DFT results

We ran r2SCAN+rVV10 on a monoclinic CoGe(001)/cubic CuS2(100) junction and found that its shortest distance across is 2.13 Å.